{"compound": "intermetallic W₂Mo", "space_group": "No. 12", "method": "r2SCAN meta-GGA", "mean Bader charge (W) [e]": -0.05, "mean Bader charge (Mo) [e]": 0.10}
{"compound": "Na6ZnTe4", "space_group": "P63mc", "method": "r2SCAN+rVV10", "mean Bader charge (Na) [e]": 0.84, "mean Bader charge (Zn) [e]": 0.55, "mean Bader charge (Te) [e]": -1.39}
{"compound": "magnesium manganese oxide MgMn₆O₁₂", "space_group": "No. 9", "method": "r2SCAN+U", "mean Bader charge (Mg) [e]": 1.76, "mean Bader charge (Mn) [e]": 1.96, "mean Bader charge (O) [e]": -1.13}
{"compound": "C2H12N2O16S3U2", "space_group": "P1", "method": "r2SCAN+rVV10", "mean Bader charge (N) [e]": -1.13, "mean Bader charge (H) [e]": 0.29, "mean Bader charge (U) [e]": 3.14, "mean Bader charge (C) [e]": 0.26, "mean Bader charge (S) [e]": 4.10, "mean Bader charge (O) [e]": -1.27}
{"compound": "barium copper iron fluoride Ba₂CuFe₂F₁₄", "space_group": "No. 15", "method": "r2SCAN+U", "mean Bader charge (Ba) [e]": 1.78, "mean Bader charge (Cu) [e]": 1.74, "mean Bader charge (Fe) [e]": 2.18, "mean Bader charge (F) [e]": -0.69}
{"compound": "iron palladium telluride Fe₂Pd₈Te", "space_group": "No. 12", "method": "r2SCAN meta-GGA", "mean Bader charge (Fe) [e]": 0.83, "mean Bader charge (Pd) [e]": -0.24, "mean Bader charge (Te) [e]": 0.30}
{"compound": "intermetallic CaPtAl₅", "space_group": "No. 123", "method": "r2SCAN meta-GGA", "mean Bader charge (Ca) [e]": 1.15, "mean Bader charge (Pt) [e]": -4.60, "mean Bader charge (Al) [e]": 0.69}
{"compound": "Y12SnSi4S28", "space_group": "P1", "method": "r2SCAN meta-GGA", "mean Bader charge (Y) [e]": 2.06, "mean Bader charge (Sn) [e]": 1.66, "mean Bader charge (Si) [e]": 2.71, "mean Bader charge (S) [e]": -1.33}
{"compound": "BaCu(PO₄)F", "space_group": "No. 19", "method": "r2SCAN meta-GGA", "mean Bader charge (Ba) [e]": 1.71, "mean Bader charge (Cu) [e]": 1.29, "mean Bader charge (P) [e]": 3.86, "mean Bader charge (O) [e]": -1.52, "mean Bader charge (F) [e]": -0.79}
{"compound": "intermetallic SrAg₄In₄", "space_group": "No. 87", "method": "r2SCAN meta-GGA", "mean Bader charge (Sr) [e]": 1.40, "mean Bader charge (Ag) [e]": -0.45, "mean Bader charge (In) [e]": 0.10}
{"compound": "intermetallic YSc₂Mg₈", "space_group": "No. 12", "method": "r2SCAN meta-GGA", "mean Bader charge (Y) [e]": 0.85, "mean Bader charge (Sc) [e]": 0.84, "mean Bader charge (Mg) [e]": -0.32}
{"compound": "intermetallic ScAg₃", "space_group": "No. 223", "method": "r2SCAN meta-GGA", "mean Bader charge (Sc) [e]": 1.59, "mean Bader charge (Ag) [e]": -0.53}
{"compound": "sodium magnesium vanadium oxide NaMg₄V₃O₁₂", "space_group": "No. 122", "method": "r2SCAN meta-GGA", "mean Bader charge (Na) [e]": 0.89, "mean Bader charge (Mg) [e]": 1.77, "mean Bader charge (V) [e]": 2.28, "mean Bader charge (O) [e]": -1.23}
{"compound": "Sr₆AsS₄", "space_group": "No. 63", "method": "r2SCAN+rVV10", "mean Bader charge (Sr) [e]": 1.43, "mean Bader charge (As) [e]": -2.07, "mean Bader charge (S) [e]": -1.55}
{"compound": "intermetallic Rh₂NbIn", "space_group": "No. 139", "method": "r2SCAN meta-GGA", "mean Bader charge (Rh) [e]": -0.85, "mean Bader charge (Nb) [e]": 1.31, "mean Bader charge (In) [e]": 0.39}
{"compound": "intermetallic YRuSn", "space_group": "No. 62", "method": "r2SCAN meta-GGA", "mean Bader charge (Y) [e]": 1.62, "mean Bader charge (Ru) [e]": -1.40, "mean Bader charge (Sn) [e]": -0.23}
{"compound": "perovskite CaZrS3", "space_group": "Pnma", "method": "r2SCAN meta-GGA", "mean Bader charge (Ca) [e]": 1.55, "mean Bader charge (Zr) [e]": 2.22, "mean Bader charge (S) [e]": -1.26}
{"compound": "intermetallic La₃IrGa₃", "space_group": "No. 12", "method": "r2SCAN meta-GGA", "mean Bader charge (La) [e]": 1.32, "mean Bader charge (Ir) [e]": -1.67, "mean Bader charge (Ga) [e]": -0.76}
{"compound": "CdO (cadmium monoxide)", "space_group": "No. 156", "method": "r2SCAN meta-GGA", "mean Bader charge (Cd) [e]": 1.21, "mean Bader charge (O) [e]": -1.21}
{"compound": "LaAgAl4Ge2", "space_group": "R-3m", "method": "r2SCAN meta-GGA", "mean Bader charge (La) [e]": 1.47, "mean Bader charge (Ag) [e]": -3.23, "mean Bader charge (Al) [e]": 1.59, "mean Bader charge (Ge) [e]": -2.31}
{"compound": "Sr4BiPI2", "space_group": "P2/m", "method": "r2SCAN+rVV10", "mean Bader charge (Sr) [e]": 1.44, "mean Bader charge (Bi) [e]": -1.94, "mean Bader charge (P) [e]": -2.07, "mean Bader charge (I) [e]": -0.87}
{"compound": "lithium protactinium oxide Li₃PaO₄", "space_group": "No. 139", "method": "r2SCAN meta-GGA", "mean Bader charge (Li) [e]": 0.90, "mean Bader charge (Pa) [e]": 2.86, "mean Bader charge (O) [e]": -1.39}
{"compound": "C11H18Cl2N4OZn", "space_group": "P-1", "method": "r2SCAN+rVV10", "mean Bader charge (N) [e]": -0.86, "mean Bader charge (H) [e]": 0.16, "mean Bader charge (Zn) [e]": 1.21, "mean Bader charge (C) [e]": 0.17, "mean Bader charge (O) [e]": -1.24, "mean Bader charge (Cl) [e]": -0.69}
{"compound": "KLiSnF6", "space_group": "P-31c", "method": "r2SCAN meta-GGA", "mean Bader charge (K) [e]": 0.92, "mean Bader charge (Li) [e]": 0.92, "mean Bader charge (Sn) [e]": 2.82, "mean Bader charge (F) [e]": -0.78}
{"compound": "lithium lead indium bromide LiPbInBr₄", "space_group": "No. 11", "method": "r2SCAN+rVV10", "mean Bader charge (Li) [e]": 0.89, "mean Bader charge (Pb) [e]": 1.21, "mean Bader charge (In) [e]": 0.77, "mean Bader charge (Br) [e]": -0.72}
{"compound": "gold indium zirconium telluride AuInZrTe₃", "space_group": "No. 63", "method": "r2SCAN+rVV10", "mean Bader charge (Au) [e]": -0.48, "mean Bader charge (In) [e]": 0.59, "mean Bader charge (Zr) [e]": 1.75, "mean Bader charge (Te) [e]": -0.62}
{"compound": "barium indium germanide BaIn₂Ge", "space_group": "No. 63", "method": "r2SCAN meta-GGA", "mean Bader charge (Ba) [e]": 1.25, "mean Bader charge (In) [e]": -0.22, "mean Bader charge (Ge) [e]": -0.81}
{"compound": "intermetallic CaCoZn₁₁", "space_group": "No. 12", "method": "r2SCAN meta-GGA", "mean Bader charge (Ca) [e]": 1.35, "mean Bader charge (Co) [e]": -0.30, "mean Bader charge (Zn) [e]": -0.10}
{"compound": "intermetallic CaIn₃Sn", "space_group": "No. 63", "method": "r2SCAN meta-GGA", "mean Bader charge (Ca) [e]": 1.36, "mean Bader charge (In) [e]": -0.17, "mean Bader charge (Sn) [e]": -0.86}
{"compound": "KThP₃O₁₀", "space_group": "No. 19", "method": "r2SCAN meta-GGA", "mean Bader charge (K) [e]": 0.91, "mean Bader charge (Th) [e]": 3.01, "mean Bader charge (P) [e]": 3.88, "mean Bader charge (O) [e]": -1.56}
{"compound": "intermetallic Sc₄MgIn₃", "space_group": "No. 51", "method": "r2SCAN meta-GGA", "mean Bader charge (Sc) [e]": 1.20, "mean Bader charge (Mg) [e]": 0.50, "mean Bader charge (In) [e]": -1.77}
{"compound": "Ba2Ir3PdSb4", "space_group": "P-4m2", "method": "r2SCAN meta-GGA", "mean Bader charge (Ba) [e]": 1.28, "mean Bader charge (Ir) [e]": -1.05, "mean Bader charge (Pd) [e]": -0.45, "mean Bader charge (Sb) [e]": 0.26}